At the r2SCAN+rVV10 level, C$_{10}$H$_6$Br$_2$O$_2$S$_3$ in P-1, triclinic shows a d$_{NN}$(C–H) of 1.08 Å, a NN C–C separation of 1.37 Å, a d$_{NN}$(O–S) of 1.45 Å, a d$_{NN}$(C–S) of 1.72 Å and a d$_{NN}$(C–Br) of 1.87 Å.

At the r²SCAN level, Au$_6$Zn$_5$Sn in P2/m, monoclinic shows a d$_{NN}$(Au–Zn) of 2.68 Å and a d$_{NN}$(Au–Sn) of 2.88 Å.

According to r²SCAN, Mg$_4$PtSi$_2$ in R-3m, rhombohedral has a d$_{NN}$(Pt–Si) of 2.37 Å, a d$_{NN}$(Mg–Si) of 2.71 Å and a d$_{NN}$(Mg–Pt) of 2.77 Å.

According to r²SCAN, SrZn$_2$SnSi in I4mm, tetragonal has a d$_{NN}$(Zn–Si) of 2.56 Å, a d$_{NN}$(Sn–Si) of 2.64 Å and a d$_{NN}$(Sr–Zn) of 3.39 Å.

According to r²SCAN, Ag13Al3 in Amm2 has a NN Ag–Ag separation of 2.81 Å and a d$_{NN}$(Ag–Al) of 2.82 Å.

According to r²SCAN, Y$_2$RhPd$_3$Ga$_4$ in P-4m2, tetragonal has a d$_{NN}$(Pd–Ga) of 2.44 Å, a d$_{NN}$(Rh–Ga) of 2.48 Å and a d$_{NN}$(Y–Pd) of 3.19 Å.

At the r2SCAN+rVV10 level, ordered W$_{0.75}$Mo$_{0.25}$TeSe in P3m1, trigonal shows a d$_{NN}$(W–Se) of 2.55 Å, a d$_{NN}$(Mo–Te) of 2.70 Å and a d$_{NN}$(W–Te) of 2.70 Å.

According to r2SCAN+rVV10, Na$_3$Ce$_2$AcS$_6$ in C2/m, monoclinic has a d$_{NN}$(Ce–S) of 2.87 Å, a d$_{NN}$(Na–S) of 2.90 Å and a d$_{NN}$(Ac–S) of 2.96 Å.

At the r2SCAN+U+rVV10 level, TlVBr2F in P4/mmm shows a d$_{NN}$(V–F) of 2.03 Å, a d$_{NN}$(V–Br) of 2.68 Å and a d$_{NN}$(Tl–Br) of 3.36 Å.

At the r²SCAN level, YbMgTl$_2$ in Fm-3m, cubic shows a d$_{NN}$(Mg–Tl) of 3.20 Å and a d$_{NN}$(Yb–Tl) of 3.20 Å.

At the r²SCAN level, VIr2Al8 in Immm shows a d$_{NN}$(Ir–Al) of 2.57 Å and a d$_{NN}$(V–Al) of 2.61 Å.

According to r²SCAN, EuSn in Cmcm, orthorhombic has a NN Sn–Sn separation of 2.94 Å and a d$_{NN}$(Eu–Sn) of 3.35 Å.

At the r²SCAN level, Au$_5$InGa in P4/mmm, tetragonal shows a d$_{NN}$(Au–Ga) of 2.62 Å, a NN Au–Au separation of 2.96 Å and a d$_{NN}$(Au–In) of 2.96 Å.

According to r²SCAN, Y4NiAl in F-43m has a d$_{NN}$(Y–Ni) of 2.79 Å, a NN Al–Al separation of 2.93 Å and a d$_{NN}$(Y–Al) of 3.29 Å.

At the r²SCAN level, ScHfPd$_4$Ga$_2$ in P-6m2, hexagonal shows a d$_{NN}$(Pd–Ga) of 2.55 Å, a d$_{NN}$(Hf–Pd) of 2.82 Å and a d$_{NN}$(Sc–Pd) of 2.85 Å.

At the r²SCAN level, Ca2Mg2Cu3 in C2/m shows a NN Cu–Cu separation of 2.34 Å, a d$_{NN}$(Mg–Cu) of 2.59 Å and a d$_{NN}$(Ca–Cu) of 2.80 Å.

At the r2SCAN+rVV10 level, SrBi3O4Cl3 in I4mm shows a d$_{NN}$(Bi–O) of 2.19 Å, a d$_{NN}$(Sr–O) of 2.47 Å, a d$_{NN}$(Bi–Cl) of 3.02 Å and a d$_{NN}$(Sr–Cl) of 3.06 Å.

At the r²SCAN level, NaBa$_3$PaO$_6$ in R-3c, rhombohedral shows a d$_{NN}$(Pa–O) of 2.19 Å, a d$_{NN}$(Na–O) of 2.54 Å and a d$_{NN}$(Ba–O) of 2.63 Å.

According to r2SCAN+U, CsNp(AsO$_4$)$_2$ in P-3, trigonal has a d$_{NN}$(As–O) of 1.63 Å, a d$_{NN}$(Np–O) of 2.14 Å and a d$_{NN}$(Cs–O) of 3.25 Å.

According to r²SCAN, Li4CePu3S8 in R-3m has a d$_{NN}$(Li–S) of 2.76 Å, a d$_{NN}$(Pu–S) of 2.79 Å and a d$_{NN}$(Ce–S) of 2.83 Å.

According to r2SCAN+rVV10, GaF$_3$·3H$_2$O in R3m, rhombohedral has a d$_{NN}$(O–H) of 0.99 Å, a d$_{NN}$(H–F) of 1.60 Å and a d$_{NN}$(Ga–F) of 1.89 Å.

According to r2SCAN+rVV10, Se2IBr in C2/c has a NN Se–Se separation of 2.32 Å, a d$_{NN}$(Se–Br) of 2.63 Å and a d$_{NN}$(Se–I) of 2.78 Å.

According to r2SCAN+rVV10, Na2BiSnCl8 in P2/m has a d$_{NN}$(Sn–Cl) of 2.56 Å, a d$_{NN}$(Bi–Cl) of 2.66 Å and a d$_{NN}$(Na–Cl) of 2.71 Å.

At the r²SCAN level, BaGa2As2O7 in R32 shows a d$_{NN}$(Ga–O) of 1.76 Å, a d$_{NN}$(As–O) of 1.78 Å and a d$_{NN}$(Ba–O) of 2.78 Å.